DFT results

Q: What does r2SCAN give for Pt1 Ru1 Ti2 (Cmcm, #63)?
A: The interband contribution to ε2 at 3 eV is 27 and the interband contribution to ε2 at 5 eV is 11.

Q: What does r2SCAN give for Co1 Ru1 (Pmma, #51)?
A: The average linear thermal expansion coefficient at 100 K is 6.0 ppm/°C, the average linear thermal expansion coefficient at 200 K is 9.3 ppm/°C, the average linear thermal expansion coefficient at 300 K is 10.3 ppm/°C, the average linear thermal expansion coefficient at 400 K is 10.7 ppm/°C, the average linear thermal expansion coefficient at 500 K is 10.9 ppm/°C and the average linear thermal expansion coefficient at 700 K is 11.1 ppm/°C.

Q: What does r2SCAN+U give for O9 V4 (Pbcn, #60)?
A: The computed band gap is 1.32 eV.

Q: What does r2SCAN give for Au2 Cu1 V1 (P4/mmm, #123)?
A: The interband contribution to ε2 at 0.5 eV is 66, the interband contribution to ε2 at 0.75 eV is 44, the interband contribution to ε2 at 1 eV is 33, the interband contribution to ε2 at 1.25 eV is 30, the interband contribution to ε2 at 1.5 eV is 30 and the interband contribution to ε2 at 2 eV is 23.

Q: What does r2SCAN+rVV10 and r2SCAN give for defect chalcopyrite CdAl2Te4 (I-4)?
A: The main Raman peak position is 102 cm^-1, the area fraction of the most intense Raman line in per cent is 57, the Raman efficiency of the strongest peak is 4100 ×10⁻⁹ per cm per sr, the Raman scattering efficiency integrated over the whole spectrum is 7300 ×10⁻⁹ per cm per sr and the mean ε∞ is 7.16.

Q: What does r2SCAN+rVV10 with HSE06 band edges give for a Se antisite on the Cd site in Cd4 Se1 Te3 (Pmm2, #25) (on the 1a site, fractional coordinates 0, 0, 0) (remark: further charges may be stable)?
A: The zero-phonon energy for electron capture at a centre of charge +1 is 1.14 eV, the relaxation energy E_rel (electron capture, initial charge +1) is 0.51 eV, the average vibrational quantum for electron capture by a centre of charge +1 is 15 meV, the lower limit on the Huang–Rhys factor for electron capture by a center of charge +1 is 33.1, the classical barrier height Eb for radiationless electron capture at defect charge +1 is 0.20 eV and the vertical emission energy for radiative electron capture by the +1 state is 0.63 eV.

Task: estimate the r2SCAN result for Sc3Pd4In2 (P-3m1).
Answer: Vzz(In) -2.31 ×10²¹ V/m², In-site field-gradient asymmetry parameter 0.00, unsigned quadrupole coupling constant (QCC) of In 43.0 MHz and highest ν_NQR(In) 7.17 MHz

Q: What does r2SCAN+rVV10 give for Au1 K1 Mg1 Te2 (Cmme, #67)?
A: The unsigned quadrupole coupling constant (QCC) of Mg is 5.36 MHz, the highest ν_NQR(Mg) is 1.56 MHz, the Vzz(Te) is 21.8 ×10²¹ V/m² and the Te-site field-gradient asymmetry parameter is 0.68.